First-principles data

Crystal & Space group & Functional & Result \\
\hline
ordered Hf0.5Zr0.25Ti0.25O2 & Pmm2 & GGA-PBEsol & unit-cell volume 127.2 Å³; number of atoms in the cell 12 \\
Pb5(PO4)3Cl & P63/m & DFT-LDA & unit-cell volume (42 atoms) 602.3 Å³ \\
Nb-Fe-Al compound NbFe5Al4 & P4/mmm & r²SCAN & unit-cell volume 128.7 Å³; number of atoms in the cell 10 \\
barium bismuth oxide BaBiO3 & P-1 & GGA-PBEsol & unit-cell volume 163.8 Å³; number of formula units Z 2 \\
NiFe2F6 & C2/m & r2SCAN+U & unit-cell volume 200.9 Å³; number of atoms in the cell 18 \\
Au-Ag compound Au2Ag3 & I4/mmm & DFT-LDA & unit-cell volume (10 atoms) 163.7 Å³; volume per atom 16.37 Å³ \\
indium gallium aluminum oxide In2GaAlO6 & R3 & RPBE & unit-cell volume (hexagonal axes) 342.1 Å³; number of formula units Z 3 \\
ThCo2Si2 & I4/mmm & MACE-MPA-0 (machine-learned potential) & unit-cell volume (Z = 2) 156.1 Å³ \\
orthorhombic WBi2O6 & Pca21 & r2SCAN+D4 & unit-cell volume (36 atoms) 488.9 Å³; volume per atom 13.58 Å³ \\
Y8GeAs3Te3 & R-3m & r2SCAN+rVV10 & unit-cell volume (hexagonal axes) 1256 Å³; number of formula units Z 3 \\
Hf-Rh-Pd-Cu compound HfRhPdCu & Pmmm & GGA-PBEsol & unit-cell volume 58.44 Å³; number of atoms in the cell 4 \\
NiFeTe & P-3m1 & r2SCAN+rVV10 & unit-cell volume 106.6 Å³; number of atoms in the cell 6; volume per atom 17.77 Å³ \\
Li4TlBr5 & P3m1 & r2SCAN+rVV10 & unit-cell volume (Z = 2) 553.4 Å³; volume per atom 27.67 Å³ \\
TaNbC2 & P4/mmm & TPSS & unit-cell volume 44.88 Å³; number of atoms in the cell 4 \\
SnZn3PN5 & P21 & r2SCAN+rVV10 & unit-cell volume 229.2 Å³; number of formula units Z 2 \\
Li2ClBr & P-4m2 & GGA-PBEsol & unit-cell volume 88.90 Å³; number of formula units Z 1; volume per atom 22.23 Å³ \\
AgAu2N & P4/mmm & PBE+D3(BJ) & unit-cell volume (4 atoms) 78.05 Å³ \\
yttrium indium gallium oxide Y4InGaO & Pm & r²SCAN & unit-cell volume (14 atoms) 356.5 Å³ \\
Bi3SbS3Te3 & Cm & PBE+D3 & unit-cell volume (20 atoms) 605.3 Å³ \\
copper bismuth rhenium oxide CuBi2ReO6 & C2/m & HSE & unit-cell volume 272.9 Å³; number of formula units Z 2; volume per atom 13.64 Å³ \\
CaAuPtGe2 & I-4m2 & optB86b-vdW & unit-cell volume (Z = 2) 198.3 Å³ \\
cobalt gallium aluminum oxide CoGa14AlO24 & P1 & r²SCAN & unit-cell volume 412.8 Å³; number of atoms in the cell 40; volume per atom 10.32 Å³ \\
Sr3Ga2Ge4O14 & P321 & r²SCAN & unit-cell volume 298.8 Å³; number of atoms in the cell 23 \\
Sc-Mg-Nb compound ScMgNb & P4/nmm & r²SCAN & unit-cell volume 130.1 Å³; number of atoms in the cell 6 \\